DFT results

With r2SCAN+U, we obtain for K2InPuBr6 (space group P21/c) a net magnetic moment of 0.50 μB per atom.

With HSE, we obtain for Sr on La's site in amorphous La2O3 (remark: this method missed its lab check; a learned potential made the glass) a standard deviation over sites of the vertical level above valence band (charge 0 to -1) of 0.17 eV.